crystal, symmetry, theory, remark, result
Ge3SbTe2, P-3m1, r²SCAN+rVV10, -, conventional cell volume (6 atoms) 149.8 Å³
Y2SeS, R3m, r2SCAN meta-GGA, -, unit cell volume (hexagonal axes) 272.8 Å³; number of atoms in the cell 12
IrSn, Cmcm, BEEF-vdW, -, conventional cell volume 161.8 Å³; number of atoms in the cell 8
VNi, Cmmm, DFT (PBEsol), -, cell volume (Z = 2) 45.70 Å³
ZrVP, I4/mmm, DFT (PBEsol), -, volume of the unit cell 180.4 Å³; number of formula units Z 4
Al5Sb3As2, I-4m2, revPBE, -, volume of the unit cell (20 atoms) 563.1 Å³; volume per atom 28.15 Å³
CuInW2O8, P2, DFT (PBEsol), -, cell volume V 137.9 Å³; number of formula units Z 1
K2Li2GeO4, P-1, r2SCAN meta-GGA, -, unit-cell volume (Z = 2) 249.5 Å³
Ti4SiC2Sb, P-6m2, r2SCAN meta-GGA, -, cell volume 111.0 Å³; number of formula units Z 1
HfZrMo4O16, C2, MACE-MPA-0 (machine-learned potential), -, cell volume 603.3 Å³; number of atoms in the cell 44
CaCd4O5, I4/m, r2SCAN meta-GGA, -, volume of the unit cell 263.0 Å³; number of atoms in the cell 20
Ni5InSe8, F-43m, r2SCAN meta-GGA, -, unit cell volume 1103 Å³; number of formula units Z 4
Cd8TeSe6S, F-43m, Stillinger-Weber (force field), -, conventional cell volume (64 atoms) 1795 Å³; volume per atom 28.05 Å³
TiNiOs, P63/mmc, r2SCAN meta-GGA, -, unit-cell volume (6 atoms) 78.96 Å³; volume per atom 13.16 Å³
SrMg2As2O8, R-3, SevenNet-l3i5 (machine-learned potential), -, "unit cell volume (hexagonal axes, 39 atoms) 496.4 Å³"
InGaZnO4, R3m, vdW-DF-C09, -, "cell volume V (hexagonal axes, 21 atoms) 250.2 Å³; volume per atom 11.91 Å³"
CaMnSe3, I4/m, DFT (PBE), not the ground state, unit-cell volume 448.7 Å³; number of formula units Z 4; volume per atom 22.43 Å³
AsH, Ama2, vdW-DF2, -, unit cell volume 157.4 Å³; number of formula units Z 4; volume per atom 19.68 Å³
InGa3Al4I16, P2, HSEsol, -, cell volume V 942.2 Å³; number of formula units Z 1
NaAg2Cl3, I4/mmm, r²SCAN+D3(BJ), -, volume of the unit cell 250.7 Å³; number of atoms in the cell 12
CsRbPt, F-43m, r²SCAN+rVV10, -, volume of the conventional unit cell 490.1 Å³; number of atoms in the cell 12
YAgIn2, I4/mmm, r²SCAN+rVV10, -, volume of the unit cell 361.8 Å³; number of formula units Z 4
ZnNi5, P6/mmm, PET-OMat-S (machine-learned potential), -, cell volume (6 atoms) 74.07 Å³
1T-ZrS2, P-3m1, LAK, -, unit cell volume 72.57 Å³; number of formula units Z 1; volume per atom 24.19 Å³